Calculated properties

r2SCAN meta-GGA run on trigonal Li2NiAt6 (space group P-31m) finished: unit cell volume (9 atoms) = 328.4 Å³
r2SCAN meta-GGA run on hexagonal PtTl2 intermetallic (space group P6_3/mmc) finished: volume of the unit cell (Z = 2) = 153.8 Å³
r2SCAN+U+rVV10 run on monoclinic AgNiCl4 (silver nickel chloride) (space group P2/m) finished: unit-cell volume = 129.8 Å³, number of atoms in the cell = 6, volume per atom = 21.63 Å³
PET-OMAD-S (machine-learned potential) run on Ga2BC2 (space group I4/mmm) finished: unit-cell volume (Z = 2) = 105.4 Å³
DFT (PBEsol) run on orthorhombic RbLiO (rubidium lithium oxide) (space group Pnma) finished: cell volume (Z = 4) = 200.1 Å³
DFT (PBEsol) run on orthorhombic Ni3Ag3Ga2 intermetallic (space group Pmmm) finished: volume of the conventional unit cell = 108.3 Å³, number of formula units Z = 1
PET-OMat-S+D3(BJ) (machine-learned potential) run on rhombohedral ordered Mg0.5Cd0.5Se (space group R3m) finished: unit cell volume (hexagonal axes, 24 atoms) = 654.5 Å³
HSE06 hybrid DFT run on trigonal KLaSnF6 (potassium lanthanum tin fluoride) (space group P3) finished: conventional cell volume (Z = 1) = 145.1 Å³, volume per atom = 16.13 Å³
DFT (PBEsol) run on tetragonal WTiO4 (tungsten titanium oxide) (space group I-4m2) finished: unit-cell volume (Z = 2) = 130.1 Å³
DFT (PBEsol) run on Y3CBi (space group P4/mbm) finished: cell volume = 229.7 Å³, number of atoms in the cell = 10
DFT (PBEsol) run on cubic CdRuNiPb intermetallic (space group F-43m) finished: volume of the unit cell (16 atoms) = 259.4 Å³
DFT (PBEsol) run on tetragonal B2AsP (space group P-4m2) finished: unit cell volume = 50.18 Å³, number of formula units Z = 1
DFT (PBEsol) run on monoclinic Hf15OsGe16 (hafnium osmium germanide) (space group Cm) finished: cell volume V (64 atoms) = 1131 Å³, volume per atom = 17.67 Å³
OFR2 run on cubic Cs2NaZnF6 (cesium sodium zinc fluoride) (space group Fm-3m) finished: conventional cell volume = 643.3 Å³, number of atoms in the cell = 40, volume per atom = 16.08 Å³
r2SCAN meta-GGA run on orthorhombic CaY2BeO5 (calcium yttrium beryllium oxide) (space group Pnma) finished: cell volume V (36 atoms) = 401.4 Å³, volume per atom = 11.15 Å³
r2SCAN+rVV10 run on RbKSe (space group Pnma) finished: cell volume = 421.7 Å³, number of atoms in the cell = 12
DFT (PBEsol) run on orthorhombic TlHBr (space group Immm) (remark: doubtful) finished: cell volume V = 369.9 Å³, number of atoms in the cell = 12, volume per atom = 30.82 Å³
SOGGA run on orthorhombic CoNi2IrAl4 intermetallic (space group Pmmm) finished: unit cell volume (8 atoms) = 96.26 Å³, volume per atom = 12.03 Å³
r2SCAN+D4 run on Cs4H3Br (space group Pmmm) finished: volume of the unit cell (8 atoms) = 300.9 Å³, volume per atom = 37.61 Å³
rev-vdW-DF2 run on trigonal V2Sn3SSe9 (space group P3m1) finished: volume of the conventional unit cell = 351.2 Å³, number of atoms in the cell = 15, volume per atom = 23.41 Å³
r2SCAN meta-GGA run on trigonal PuCoSbH (space group P3m1) finished: unit-cell volume = 69.28 Å³, number of atoms in the cell = 4
MACE-MPA-0 (machine-learned potential) run on orthorhombic LaSO (space group Cmce) finished: unit cell volume = 471.6 Å³, number of formula units Z = 8
r2SCAN meta-GGA run on Mg2GaNbN4 (space group Pmn21) finished: unit cell volume (16 atoms) = 202.2 Å³, volume per atom = 12.64 Å³
GFN1-xTB (tight binding) run on rhombohedral In2Ga2P3As (space group R3m) finished: unit cell volume (hexagonal axes) = 582.3 Å³, number of atoms in the cell = 24
r2SCAN meta-GGA run on tetragonal La2CdO2Se2 (space group P4_2/nmc) finished: cell volume = 311.9 Å³, number of formula units Z = 2
DFT (PBEsol) run on orthorhombic Hf3Ru6InGa2 intermetallic (space group Immm) finished: conventional cell volume (Z = 2) = 369.0 Å³
PET-OMAD-S (machine-learned potential) run on W4Nb (space group R-3m) finished: unit cell volume (hexagonal axes, 15 atoms) = 240.4 Å³, volume per atom = 16.03 Å³
rev-vdW-DF2 run on trigonal Sc2CI2 (space group P-3m1) finished: conventional cell volume = 114.5 Å³, number of atoms in the cell = 5
r2SCAN+rVV10 run on monoclinic AgCdGaTe3 (silver cadmium gallium telluride) (space group Cm) finished: cell volume V (Z = 2) = 380.0 Å³
DFT-LDA run on CaAl4O7 (space group C2/c) finished: conventional cell volume (48 atoms) = 581.7 Å³, volume per atom = 12.12 Å³
SCAN run on HfAu2Zn (space group Fm-3m) finished: volume of the conventional unit cell (Z = 4) = 274.3 Å³
r2SCAN+U run on monoclinic Cs3NiSiO5 (space group Cc) finished: conventional cell volume = 866.4 Å³, number of formula units Z = 4